Calculated properties

Q: What does r²SCAN give for ZrNi₄Al (F-43m, cubic)?
A: The ħω_p is 3.21 eV, the RMS Fermi velocity is 2.50 ×10⁵ m/s and the figure of merit ρ0λ is 13.3 ×10⁻¹⁶ Ω m².

Task: estimate the r²SCAN result for PdPt₉Zn₂ (P4/mmm, tetragonal).
Answer: ħω_p 4.59 eV, RMS Fermi velocity 3.83 ×10⁵ m/s, figure of merit ρ0λ 9.82 ×10⁻¹⁶ Ω m², lowest free-carrier plasma energy 4.25 eV, max. plasma freq. 4.75 eV and resistivity scaling figure of merit ρλ for the best axis 9.24 ×10⁻¹⁶ Ω m²

Task: estimate the r²SCAN result for V₂Pt₉Zn (P4/mmm, tetragonal).
Answer: ħω_p 3.79 eV, RMS Fermi velocity 3.34 ×10⁵ m/s, figure of merit ρ0λ 12.7 ×10⁻¹⁶ Ω m², lowest free-carrier plasma energy 2.60 eV, max. plasma freq. 4.27 eV and resistivity scaling figure of merit ρλ for the best axis 10.3 ×10⁻¹⁶ Ω m²

Task: estimate the r²SCAN result for BaCaPdSi3 (Fmmm).
Answer: ħω_p 2.60 eV, RMS Fermi velocity 3.72 ×10⁵ m/s, figure of merit ρ0λ 31.1 ×10⁻¹⁶ Ω m², lowest free-carrier plasma energy 1.47 eV, max. plasma freq. 3.34 eV and resistivity scaling figure of merit ρλ for the best axis 19.7 ×10⁻¹⁶ Ω m²

Task: estimate the r2SCAN+rVV10 result for La₃Y₂ScTe₆ (C2/m, monoclinic).
Answer: ħω_p 4.33 eV, RMS Fermi velocity 5.81 ×10⁵ m/s, figure of merit ρ0λ 16.2 ×10⁻¹⁶ Ω m², lowest free-carrier plasma energy 4.21 eV, max. plasma freq. 4.53 eV and resistivity scaling figure of merit ρλ for the best axis 15.0 ×10⁻¹⁶ Ω m²

Task: estimate the r²SCAN result for NbV₂B₄ (Immm, orthorhombic).
Answer: ħω_p 4.86 eV, RMS Fermi velocity 4.77 ×10⁵ m/s, figure of merit ρ0λ 10.4 ×10⁻¹⁶ Ω m², lowest free-carrier plasma energy 4.57 eV, max. plasma freq. 5.26 eV and resistivity scaling figure of merit ρλ for the best axis 8.54 ×10⁻¹⁶ Ω m²

Task: estimate the r²SCAN result for Rh₃Zn₂Ge₂ (R-3m, rhombohedral).
Answer: ħω_p 5.49 eV, RMS Fermi velocity 6.02 ×10⁵ m/s, figure of merit ρ0λ 11.0 ×10⁻¹⁶ Ω m², lowest free-carrier plasma energy 4.26 eV, max. plasma freq. 6.02 eV and resistivity scaling figure of merit ρλ for the best axis 9.02 ×10⁻¹⁶ Ω m²

Q: What does r²SCAN give for PdSnP (P2₁/c, monoclinic)?
A: The ħω_p is 2.06 eV, the RMS Fermi velocity is 4.69 ×10⁵ m/s, the figure of merit ρ0λ is 59.6 ×10⁻¹⁶ Ω m², the lowest free-carrier plasma energy is 1.41 eV, the max. plasma freq. is 2.84 eV and the resistivity scaling figure of merit ρλ for the best axis is 32.8 ×10⁻¹⁶ Ω m².

Task: estimate the r²SCAN result for cubic double perovskite barium magnesium rhenium oxide.
Answer: ħω_p 1.44 eV, RMS Fermi velocity 1.67 ×10⁵ m/s, figure of merit ρ0λ 44.8 ×10⁻¹⁶ Ω m² and transport spin polarisation 100 %

Q: What does r²SCAN give for Sc2FeRuRh4B2 (P4/mbm)?
A: The ħω_p is 2.86 eV, the RMS Fermi velocity is 4.29 ×10⁵ m/s, the figure of merit ρ0λ is 27.3 ×10⁻¹⁶ Ω m², the lowest free-carrier plasma energy is 2.49 eV, the max. plasma freq. is 3.49 eV and the resistivity scaling figure of merit ρλ for the best axis is 17.9 ×10⁻¹⁶ Ω m².

Task: estimate the r²SCAN result for Sr₃YSn₆ (R-3c, rhombohedral).
Answer: ħω_p 2.06 eV, RMS Fermi velocity 3.05 ×10⁵ m/s, figure of merit ρ0λ 39.1 ×10⁻¹⁶ Ω m², lowest free-carrier plasma energy 1.72 eV, max. plasma freq. 2.20 eV and resistivity scaling figure of merit ρλ for the best axis 35.8 ×10⁻¹⁶ Ω m²

Task: estimate the r²SCAN result for Ti₄ZnAlN₂ (P-6m2, hexagonal).
Answer: ħω_p 2.40 eV, RMS Fermi velocity 2.84 ×10⁵ m/s, figure of merit ρ0λ 25.8 ×10⁻¹⁶ Ω m², lowest free-carrier plasma energy 1.73 eV, max. plasma freq. 2.68 eV and resistivity scaling figure of merit ρλ for the best axis 22.5 ×10⁻¹⁶ Ω m²

Q: What does r²SCAN give for La₃Zn₁₁ (Immm, orthorhombic)?
A: The ħω_p is 2.95 eV, the RMS Fermi velocity is 3.66 ×10⁵ m/s, the figure of merit ρ0λ is 24.6 ×10⁻¹⁶ Ω m², the lowest free-carrier plasma energy is 2.34 eV, the max. plasma freq. is 3.51 eV and the resistivity scaling figure of merit ρλ for the best axis is 18.0 ×10⁻¹⁶ Ω m².

Task: estimate the r²SCAN result for MnFeZnGa (I-4m2, tetragonal).
Answer: ħω_p 5.68 eV, RMS Fermi velocity 6.75 ×10⁵ m/s, figure of merit ρ0λ 13.0 ×10⁻¹⁶ Ω m², lowest free-carrier plasma energy 5.30 eV, max. plasma freq. 6.37 eV and resistivity scaling figure of merit ρλ for the best axis 12.1 ×10⁻¹⁶ Ω m²

Q: What does r²SCAN give for MgPd₃H (Pm-3m, cubic)?
A: The ħω_p is 5.18 eV, the RMS Fermi velocity is 4.30 ×10⁵ m/s and the figure of merit ρ0λ is 9.76 ×10⁻¹⁶ Ω m².

Task: estimate the r²SCAN result for Sc4AlGeN2 (P-6m2).
Answer: ħω_p 3.92 eV, RMS Fermi velocity 4.68 ×10⁵ m/s, figure of merit ρ0λ 15.8 ×10⁻¹⁶ Ω m², lowest free-carrier plasma energy 1.30 eV, max. plasma freq. 4.72 eV and resistivity scaling figure of merit ρλ for the best axis 11.2 ×10⁻¹⁶ Ω m²